Computed values

HSEsol gives half-Heusler ZrNiSn (F-43m) a unit cell volume (Z = 4) of 220.8 Å³.
MACE-MPA-0 (machine-learned potential) gives ordered Ta0.5Nb0.5N (Amm2) a unit cell volume of 260.3 Å³ and a number of atoms in the cell of 24.
optB88-vdW gives MoNbS4 (Cm) a unit cell volume of 228.0 Å³ and a number of atoms in the cell of 12.
r2SCAN+U predicts that Cu3O6V (Cmc21) has a unit cell volume (40 atoms) of 501.6 Å³.